{"compound": "intermetallic MnCo2Al", "space_group": "Fm-3m", "system": "biaxially strained by +2.4% in the (111) plane", "method": "HSE06", "electronic density of states near the Fermi level (within about 0.2 eV) [states/eV per atom]": 0.329, "electron spin polarization in an energy window around EF [%]": -21.27, "largest atomic spin magnetic moment [μ_B]": 4.042}
{"compound": "intermetallic LaNiZnGa2", "space_group": "I-4m2", "method": "HSE06", "electronic density of states near the Fermi level (within about 0.2 eV) [states/eV per atom]": 0.564}
{"compound": "LuCuGe", "space_group": "P63mc", "method": "BEEF-vdW", "electronic density of states near the Fermi level (within about 0.2 eV) [states/eV per atom]": 0.155}
{"compound": "Ca2IrCuC", "space_group": "P4/mmm", "method": "vdW-DF-cx", "electronic density of states near the Fermi level (within about 0.2 eV) [states/eV per atom]": 0.357}
{"compound": "ordered Hf0.5Ti0.5SeTe", "space_group": "P2/m", "system": "+2% strain along [010], no Poisson relaxation", "method": "LDA", "electronic density of states near the Fermi level (within about 0.2 eV) [states/eV per atom]": 0.310, "strain energy [meV/atom]": 2.741, "applied uniaxial stress (σ > 0 for tension) [GPa]": 1.772}
{"compound": "intermetallic Zr2CrMn2Fe", "space_group": "C2/m", "method": "EV93", "remark": "doubtful", "electronic density of states near the Fermi level (within about 0.2 eV) [states/eV per atom]": 0.796, "electron spin polarization in an energy window around EF [%]": 9.26, "largest atomic spin magnetic moment [μ_B]": 2.442}
{"compound": "Cd2Ga2O5 (cadmium gallium oxide)", "space_group": "R3m", "system": "same cell size and shape as Cd2In2O5", "method": "LDA", "electronic density of states near the Fermi level (within about 0.2 eV) [states/eV per atom]": 0.372}
{"compound": "intermetallic MgIr2Al3", "space_group": "P4/mmm", "method": "PBEsol", "electronic density of states near the Fermi level (within about 0.2 eV) [states/eV per atom]": 0.296, "direction-averaged Drude plasma frequency [eV]": 5.343, "ωp (basal plane) [eV]": 4.934, "free-carrier plasma energy in the c direction [eV]": 6.078, "⟨ρλ⟩ (orientational average) [10⁻¹⁶ Ω m²]": 13.66, "ρ0λ within the basal plane [10⁻¹⁶ Ω m²]": 15.35}